[r2SCAN+rVV10 shifted to the HSE06 gap] monoclinic C₇H₈FNO₂S [No. 14]: refractive index at long wavelengths = 1.70, electronic permittivity = 2.88, refractive index at 589 nm = 1.73, birefringence at long wavelengths = 0.200, birefringence at 589 nm = 0.221, Abbe number = 29
[DFT-r2SCAN] MgZr(PO4)2·4H2O [P-1]: shear modulus = 30.7 GPa, Young's modulus = 74.9 GPa, Poisson ratio = 0.22, density = 2.66 g/cm³, hydrostatic bulk modulus = 42.0 GPa, universal anisotropy index = 0.93
[DFT-r2SCAN] orthorhombic CaMg₅Cu₂ [No. 71], (010) face, t_film = 4.1 Å: work function = 3.17 eV
[DFT (LDA)] orthorhombic In₂Ga₄PAs₅ [No. 25], -2.4% [001] uniaxial strain: calculated band gap = 0.21 eV
[DFT-r2SCAN] hexagonal CaNi₂Ir₃ [No. 191] (remark: metallic, and in good metals electrons carry most of the heat): bulk over shear modulus = 2.26, longitudinal sound speed = 5.02 km/s, transverse sound speed = 2.65 km/s, mean sound speed = 2.96 km/s, Debye temperature = 352 K, minimum lattice thermal conductivity = 0.92 W/(m K)
[DFT-r2SCAN] tetragonal Ta₂FeB₂ [No. 127], (110) face, terminated by half a plane of B, with Ta beneath and, on the other side, terminated by half a plane of B, with Ta₂B₂ beneath: mean surface energy = 3.72 J/m², mean tensile surface stress averaged over directions = 3.7 N/m
[r2SCAN+U] trigonal CeCrSbO₆ [No. 163]: sizes of spin moments (with spin-orbit coupling, Cr) = 2.40 μB
[DFT-r2SCAN] Bi2Sb2Po2Te [R-3m]: formation energy = -0.14 eV per atom
[DFT-r2SCAN] Zr5AgIn4 [P4/mmm]: resistivity times mean free path along worst axis = 41.3 ×10⁻¹⁶ Ω m²
[DFT-r2SCAN] trigonal Eu₂H₃I [No. 164]: site moments (Eu) = 6.67 μB
[r2SCAN+rVV10] rhombohedral Ag₂Te₂Se [No. 166], (111̄) face: surface energy = 0.45 J/m²
[DFT-r2SCAN] orthorhombic Ca₃TaN₃ [No. 63], calculated at 600 K: median free path (heat carriers) = 14 nm, median speed (heat carriers) = 3.1 km/s, median lifetime (heat carriers) = 4.2 ps
[HSE06 + spin-orbit coupling] cubic La₃Cu₃Sb₄ [No. 220]: undoped Seebeck coefficient with scattering by density of states (300 K) = -642 μV/K, undoped Seebeck coefficient with scattering by density of states (600 K) = -348 μV/K, undoped Seebeck coefficient with scattering by density of states (900 K) = -241 μV/K
[DFT-r2SCAN] monoclinic Zr₄Cu₂In₅ [No. 10]: field gradient Vzz (Cu) = -2.32 ×10²¹ V/m², field gradient's asymmetry (Cu) = 0.63, quadrupole coupling size (Cu) = 12.3 MHz, highest NQR line (Cu) = 6.56 MHz
[DFT-HSE06] trigonal Cd₅ZnS₂Se₄ [No. 157]: calculated widest gap near the Fermi level = 1.864 eV, calculated gap between filled and empty levels = 1.864 eV
[r2SCAN+rVV10] amorphous Sn41Al26In18Zn15 oxide (remark: a learned potential made the glass): density = 5.78 g/cm³
[r2SCAN+U] triclinic AgNi₂TeO₆ [No. 1]: site moments (Ag) = 0.42 μB
[DFT-r2SCAN] Sc3Pd2Au3 [P-62m]: reflectance (450 nm) = 46 %, reflectance (550 nm) = 51 %, reflectance (633 nm) = 50 %, reflectance (650 nm) = 52 %
[DFT-r2SCAN] monoclinic MgCm₂IrO₆ [No. 14]: states at the Fermi level = 0.15 per eV per atom
[DFT-r2SCAN] cubic Fe₆Al₂B [No. 225]: field gradient Vzz (Fe) = -5.48 ×10²¹ V/m², field gradient's asymmetry (Fe) = 0.00, field gradient Vzz (Al) = 0.00 ×10²¹ V/m², field gradient Vzz (B) = 0.00 ×10²¹ V/m²
[r2SCAN+rVV10] monoclinic Li₂InPaBr₈ [No. 10]: energy above hull = 100 meV/atom, cohesive energy = 3.47 eV/atom, density = 4.24 g/cm³, formation energy with spin-orbit coupling = -1.424 eV/atom
[PET-OMat-S (machine-learned potential)] triclinic ordered Ta₀.₅Nb₀.₅SnS₂Se₂ [No. 2] (remark: doubtful: it includes the strain energy of another functional's geometry): energy of mixing from NbSnS2Se2 and TaSnS2Se2 in the C2/m structure = -0.617 meV/atom
[DFT-r2SCAN] tetragonal HfAgGe [No. 139]: electrons per atom (filled shells, Hf 5d) = 3.1, band centre from the Fermi level (filled shells, Hf 5d) = -2.43 eV, electrons per atom (filled shells, Ag 4d) = 9.8, band centre from the Fermi level (filled shells, Ag 4d) = -5.30 eV, electrons per atom (filled shells, Ge 4s) = 1.4, band centre from the Fermi level (filled shells, Ge 4s) = -9.27 eV
[DFT-r2SCAN] tetragonal Ag₂RhF₆ [No. 136], neutral v_F, Wyckoff 4f, x = 0.27, y = 0.27, z = 0, fluorine-rich growth conditions: formation energy = 3.04 eV